tetragonal SrMnSbF (space group P4/nmm), calculated at 300 K
functional: r²SCAN
κ$_{ph}$: 3.9 W m-1 K-1
κ$_{lat}$ without phonon-isotope scattering: 3.9 W m-1 K-1
lattice contribution to the thermal conductivity with 100 nm grains: 2.7 W m-1 K-1
thermal diffusivity of the lattice: 2.2 mm²/s
isochoric heat capacity Cv: 1.78 MJ/(m³ K)
specific-heat-weighted anharmonic phonon linewidth in percent of frequency: 1.8

orthorhombic SrBiO$_2$Br (space group Cmcm), substitutional F on the O site
functional: r²SCAN with HSE06 band edges
remark: further charges may be stable
unpaired electron number in the q = +1 state: 0.00
unpaired electron number in the q = 0 state: 1
unpaired electron number in the q = -1 state: 0.00